First-principles data

When K₂TeI₄ (No. 139) is calculated with PBEsol+D3, the V/N is 41.7 A^3/atom.

When SrYPd₁₀ (No. 47) is calculated with r2SCAN meta-GGA, the ωp is 4.14 eV, the rms Fermi velocity ⟨v_F²⟩^(1/2) is 3.50 ×10⁵ m/s, the ρλ is 11.4 ×10⁻¹⁶ Ω m², the minimum plasma frequency is 3.19 eV, the Drude plasma energy (maximum over directions) is 5.08 eV and the ρ × λ (best axis) is 7.33 ×10⁻¹⁶ Ω m².

When Pu₂Ir₃Rh₃B₄ (No. 191) (1 + 1 superlattice) is calculated with DFT (PBEsol) (remark: doubtful: differences from other cells or methods may come from unequal k-meshes, smearings or other settings), the magnetic moment per atom is 0.87 μB per atom.

We ran GW (G₀W₀@PBE) on Al2SiS (I-42d) and found that its calculated E_gap is 1.72 eV.